rev-vdW-DF2 predicts that AuMg3N (Pm-3m) has a unit cell volume of 78.45 Å³ and a number of formula units Z of 1.

revPBE0 predicts that InAl2AsPSb (C2) has a unit cell volume of 623.1 Å³ and a number of formula units Z of 4.